Calculated properties

Calculations on Ta$_{2}$GeB [P6$_{3}$/mmc, No. 194] with N12 yield a density of states within about 0.2 eV of the Fermi level of 0.469 states/eV per atom.
Calculations on Ta$_{3}$WMo$_{2}$ [P4/mmm, No. 123] with vdW-DF3-opt1 yield a density of states within about 0.2 eV of the Fermi level of 0.647 states/eV per atom.
Calculations on V$_{3}$Ag [Cmmm, No. 65] with vdW-DF3-opt1 yield a density of states within about 0.2 eV of the Fermi level of 1.106 states/eV per atom and a mean Fermi velocity of 2.768 10⁵ m/s.
Calculations on CoAgSn6 [R-3] with optPBE-vdW yield a density of states within about 0.2 eV of the Fermi level of 0.518 states/eV per atom.